| compound | symmetry | system | functional | off-diagonal share of the lattice thermal conductivity at room temperature in an MLIP-based BTE calculation [%] | Γ_4ph/Γ_total of heat-carrying modes (300 K, BTE, ML potential) [%] | MFP below which phonons contribute 50% of κ_lat at room temperature (ML potential, BTE) [nm] | κ_lat (a axis, 300 K, MLIP-BTE) [W/m-K] | BTE-calculated LTC along the b axis at room temperature using a machine-learning force field (MLFF) [W/m-K] | lattice thermal conductivity κL in the c direction at room temperature from the phonon BTE with a machine learning interatomic potential [W/m-K] |
|---|---|---|---|---|---|---|---|---|---|
| WTe2 | P63/mmc | temperature: 300, grain: 50 | Boltzmann equation in PET-OMAD, on a structure that the potential relaxed and DFT didn't | 0.15 | 4.7 | 106.6 | 30.79 | 30.79 | 1.33 |